Simulation summary

Crystal	Symmetry	Functional	Result
ThPS	P4/nmm	DFT-PBEsol	unit cell volume 124.0 Å³; number of atoms in the cell 6; volume per atom 20.67 Å³
Fe5Ga	P-3m1	DFT-PBEsol	unit cell volume 68.78 Å³; number of formula units Z 1
zircon-type lutetium orthovanadate	I4_1/amd	DFT (r2SCAN)	unit cell volume 305.9 Å³; number of formula units Z 4
Ba2Ca2Au4BiSb3	Cm	DFT-PBEsol	volume of the unit cell 652.3 Å³; number of formula units Z 2
MgInF3	R-3	r2SCAN+rVV10	cell volume (hexagonal axes) 483.3 Å³; number of formula units Z 6; volume per atom 16.11 Å³
InGaN2	P3m1	DFT (LDA)	cell volume V 52.85 Å³; number of atoms in the cell 4
rubidium niobate	R3m	MN15	cell volume (hexagonal axes) 200.2 Å³; number of atoms in the cell 15; volume per atom 13.34 Å³
Hf4Ti2RhIr5Bi2Sb4	P-4m2	DFT (r2SCAN)	unit-cell volume (Z = 1) 372.2 Å³
Pb4C3Ge	P-43m	PET-MAD-S 1.6 (machine-learned potential)	cell volume V (Z = 1) 175.3 Å³
Sr2FeWO6	P21/c	DFT (r2SCAN)	cell volume 247.4 Å³; number of formula units Z 2
BaCaHf2O6	Pmm2	DFT-PBEsol	unit cell volume 139.5 Å³; number of formula units Z 1
Cd2MnPaO6	P-1	r2SCAN+U	volume of the conventional unit cell 133.2 Å³; number of formula units Z 1; volume per atom 13.32 Å³
C2H14B2N2	P2_1/c	r2SCAN+rVV10	unit cell volume (Z = 4) 630.4 Å³; volume per atom 7.880 Å³
β′-AuZn	-	SCAN	cell volume (2 atoms) 30.73 Å³
Hf2C	Fd-3m	PET-MAD-S 1.6 (machine-learned potential)	unit cell volume 785.6 Å³; number of formula units Z 16
Fe2VF9	P-3m1	PBE+U	unit cell volume (12 atoms) 179.3 Å³
W4AlSe8	F-43m	DFT-PBEsol	unit cell volume (Z = 4) 1036 Å³
Ac2SeTeCl2	P-3m1	DFT-PBEsol	cell volume (Z = 1) 169.4 Å³
Ru5Ni3	Im-3m	DFT (r2SCAN)	unit cell volume 202.8 Å³; number of atoms in the cell 16
chalcopyrite copper gallium sulfide	-	vdW-DF-cx	unit cell volume 296.6 Å³; number of formula units Z 4
AgTiNbO5	P2_1/c	DFT (r2SCAN)	unit cell volume (32 atoms) 439.0 Å³
Ag3CuF6	R-3	DFT (r2SCAN)	cell volume V (hexagonal axes, 60 atoms) 868.2 Å³
ordered Cd0.5Zn0.5S0.5Se0.5	P3m1	DFT (LDA)	unit cell volume 180.4 Å³; number of atoms in the cell 8
MgCoSn	P4/nmm	MACE-MPA-0 (machine-learned potential)	cell volume 109.9 Å³; number of formula units Z 2; volume per atom 18.32 Å³